Simulation summary

AM05 run on cubic Nb1 Zr1 in Fd-3m, cubic finished: unit cell volume (Z = 8) = 312.3 Å³
r2SCAN+U run on Ruddlesden-Popper K3Mn2F7 finished: unit cell volume = 377.5 Å³, number of atoms in the cell = 24
revPBE run on AlGa3P4 in P-43m finished: cell volume V (8 atoms) = 172.5 Å³, volume per atom = 21.57 Å³
r2SCAN run on tetragonal Bi1 Ga2 P1 in I-42d, tetragonal finished: unit cell volume (16 atoms) = 405.1 Å³
PET-MAD-S 1.6 (machine-learned potential) run on cubic As1 Si1 W6 in Pm-3, cubic finished: volume of the unit cell (Z = 1) = 119.9 Å³, volume per atom = 14.99 Å³
r2SCAN run on trigonal Se5 Ta3 Te1 in P3m1, trigonal finished: unit cell volume (Z = 1) = 216.3 Å³
r2SCAN run on tetragonal C2 N1 Ti6 in P42/mnm, tetragonal finished: cell volume (18 atoms) = 230.9 Å³
r2SCAN+rVV10 run on tetragonal Ba1 Po2 in I4/mcm, tetragonal finished: conventional cell volume (12 atoms) = 498.1 Å³, volume per atom = 41.51 Å³
optB88-vdW run on 2H-WS2 in P63/mmc, hexagonal finished: unit-cell volume (6 atoms) = 109.9 Å³
PBE run on AgAu4In in P-6m2 finished: volume of the unit cell = 113.1 Å³, number of atoms in the cell = 6
r2SCAN run on cubic B1 Pd8 in Fm-3m, cubic finished: conventional cell volume (Z = 4) = 514.8 Å³
HSE12 run on tetragonal Ti5 W3 in P4/mmm, tetragonal finished: cell volume (Z = 1) = 132.3 Å³, volume per atom = 16.54 Å³